Simulation summary

- Ti6Ni5Pd in C2/m, no. 12: r2SCAN volume of the unit cell 330.0 Å³, number of atoms in the cell 24, volume per atom 13.75 Å³
- rock-salt SnS in Fm-3m, no. 225: LDA volume of the unit cell (8 atoms) 183.5 Å³, volume per atom 22.94 Å³
- LiCaAs in Pnma: optB86b-vdW volume of the unit cell 241.9 Å³, number of atoms in the cell 12
- Fe5O7 in Cm, no. 8: r2SCAN+U volume of the unit cell 234.7 Å³, number of atoms in the cell 24, volume per atom 9.780 Å³
- PbSiH8 in Amm2, no. 38: PBE (remark: doubtful: it relaxed to a cell whose proportions differ from the given one's by over 8%) volume of the unit cell 214.6 Å³, number of atoms in the cell 20
- Au7In3 in C2, no. 5: PET-OMat-S (machine-learned potential) volume of the unit cell (20 atoms) 388.6 Å³, volume per atom 19.43 Å³
- geikielite (MgTiO3) in R-3, no. 148: PBEsol volume of the unit cell (hexagonal axes) 306.0 Å³, number of formula units Z 6, volume per atom 10.20 Å³
- YSc2Ir in Cmcm, no. 63: r2SCAN volume of the unit cell 371.4 Å³, number of atoms in the cell 16
- Mo5CuAl2 in P-4m2, no. 115: SevenNet-0 (machine-learned potential) volume of the unit cell (Z = 1) 121.0 Å³
- Pb6Te5I2 in P-1, no. 2: r2SCAN+rVV10 volume of the unit cell (Z = 1) 481.6 Å³
- Zr2Ni4Zn3 in C2/m, no. 12: r2SCAN volume of the unit cell 248.0 Å³, number of atoms in the cell 18
- RbAg3Te2 in C2/m, no. 12: r2SCAN+D4 volume of the unit cell 423.2 Å³, number of atoms in the cell 12